Pt2RhAg5 in No. 156, fixed Fe5RhPt2 cell by PBEsol+DMFT -> electronic heat capacity coefficient γ 15.104 mJ/(mol K²)
Fe5Ge7 in No. 107 by PBEsol+DMFT -> electronic heat capacity coefficient γ 79.82 mJ/(mol K²)
Pt4Ti in No. 87 by PBEsol+DMFT -> electronic heat capacity coefficient γ 14.800 mJ/(mol K²)
CoPt3Ni2 in C2/m, (100) surface, 12.9 Å film by PBEsol+DMFT -> electronic heat capacity coefficient γ 111.24 mJ/(mol K²)
MoN in No. 62 by PBEsol+DMFT -> electronic heat capacity coefficient γ 1.980 mJ/(mol K²)
Al2Co4NbTi in No. 123 by PBEsol+DMFT -> electronic heat capacity coefficient γ 48.200 mJ/(mol K²)
Re3TaTi in No. 42, at 20 GPa by PBEsol+DMFT -> electronic heat capacity coefficient γ 7.300 mJ/(mol K²)
BiSn2In4Co4Sb in No. 6 by PBEsol+DMFT -> electronic heat capacity coefficient γ 30.98 mJ/(mol K²)
CuPd2La2(100) in No. 71, film 6.8 angstroms in thickness by PBEsol+DMFT -> electronic heat capacity coefficient γ 11.645 mJ/(mol K²)
Mo4C3Si in No. 25 by PBEsol+DMFT -> electronic heat capacity coefficient γ 7.072 mJ/(mol K²)
Al2Co3Ti in No. 65 by PBEsol+DMFT -> electronic heat capacity coefficient γ 15.408 mJ/(mol K²)
Sr3V2O6 in I4/mmm by PBEsol+DMFT -> electronic heat capacity coefficient γ 162.5 mJ/(mol K²)
Ga5Ni2RhRu2 in No. 166, uniaxial strain ε = +0.5% along [0001] by PBEsol+DMFT -> electronic heat capacity coefficient γ 10.22 mJ/(mol K²)
Ni3AuC in R-3m by PBEsol+DMFT -> electronic heat capacity coefficient γ 31.305 mJ/(mol K²)
Co2NbTe3 in No. 11, ultrathin sheet, layer number N = 1 by PBEsol+DMFT -> electronic heat capacity coefficient γ 34.098 mJ/(mol K²)
Ga6PtRhLa2 in No. 38 by PBEsol+DMFT -> electronic heat capacity coefficient γ 12.32 mJ/(mol K²)
Ru2LaGe2 in No. 139 by PBEsol+DMFT -> electronic heat capacity coefficient γ 5.465 mJ/(mol K²)
CuRh2W, slab cut parallel to the (100) plane, t_film ≈ 8 Å, surface ∥ parent {110}_tet, Co replacing the outermost Cu by PBEsol+DMFT -> electronic heat capacity coefficient γ 18.572 mJ/(mol K²)
CoZrHfAs(001) in No. 11, film 14.0 angstroms in thickness by PBEsol+DMFT -> electronic heat capacity coefficient γ 10.168 mJ/(mol K²)
PdNiSrSi in No. 164 by PBEsol+DMFT -> electronic heat capacity coefficient γ 6.128 mJ/(mol K²)
VZrN2 in No. 51, fixed ZrTiN2 cell by PBEsol+DMFT -> electronic heat capacity coefficient γ 16.972 mJ/(mol K²)
Sn6Ru5Co in No. 12, +1.2% biaxial strain parallel to (001) by PBEsol+DMFT -> electronic heat capacity coefficient γ 72.59 mJ/(mol K²)
V2CS2 in No. 164, ultrathin sheet, 3-layer by PBEsol+DMFT -> electronic heat capacity coefficient γ 4.265 mJ/(mol K²)
Ga2Ni2PtIrTi2 in No. 115, fixed Ti2IrPtNi2Al2 cell by PBEsol+DMFT -> electronic heat capacity coefficient γ 19.624 mJ/(mol K²)
CoRuTiSc in No. 99 by PBEsol+DMFT -> electronic heat capacity coefficient γ 5.624 mJ/(mol K²)
Ti2YGe4 in No. 71, fixed YSc2Ge4 cell by PBEsol+DMFT -> electronic heat capacity coefficient γ 13.048 mJ/(mol K²)
Mn5Fe, (010) film, about 11 Å thick, with Cr for the outermost Mn by PBEsol+DMFT -> electronic heat capacity coefficient γ 33.276 mJ/(mol K²)
Ti2SnSe6 in P-31m, at 0.5 GPa by PBEsol+DMFT -> electronic heat capacity coefficient γ 4.896 mJ/(mol K²)
SmCoGe in Pnma by PBEsol+DMFT -> electronic heat capacity coefficient γ 4.176 mJ/(mol K²)
Al4NiY2Ge2 in No. 139, -3.6% biaxial strain parallel to (110) by PBEsol+DMFT -> electronic heat capacity coefficient γ 8.307 mJ/(mol K²)
Ru3Co3Ni in I4mm, -4.5% biaxial strain in the (001) plane by PBEsol+DMFT -> electronic heat capacity coefficient γ 36.841 mJ/(mol K²)
Ni2YP2 in No. 129, fixed YIr2P2 cell by PBEsol+DMFT -> electronic heat capacity coefficient γ 6.450 mJ/(mol K²)